Simulation summary

With r2SCAN+rVV10 shifted to the HSE06 gap, we obtain for AgMnInTe3 in Cm a static index of refraction (electronic only) of 2.86, an optical dielectric constant of 8.16, a n at 589 nm of 3.35, a long-wavelength Δn of 0.056, a Δn at 589 nm of 0.612 and an energy at which direct absorption first reaches 1 per micrometre of 1.52 eV.
Calculations on Rb5UO6 in C2/m with r2SCAN shifted to the HSE06 gap yield a static index of refraction (electronic only) of 2.09, an optical dielectric constant of 4.38, a n at 589 nm of 2.00, a long-wavelength Δn of 0.103, a Δn at 589 nm of 0.475 and an energy at which direct absorption first reaches 1 per micrometre of 0.96 eV.
Calculations on Pb3Se2Br2 in C2/m with r2SCAN shifted to the HSE06 gap with spin–orbit coupling yield a static index of refraction (electronic only) of 3.12, an optical dielectric constant of 9.75, a n at 589 nm of 3.86, a long-wavelength Δn of 0.544, a Δn at 589 nm of 0.981 and an energy at which direct absorption first reaches 1 per micrometre of 1.21 eV.
With r2SCAN shifted to the HSE06 gap, we obtain for strontium zinc niobate (Sr$_3$ZnNb$_2$O$_9$) in P$\bar{3}$m1, No. 164 a static index of refraction (electronic only) of 2.07, an optical dielectric constant of 4.28, a n at 589 nm of 2.12, a long-wavelength Δn of 0.020, a Δn at 589 nm of 0.022 and a V-number of 30.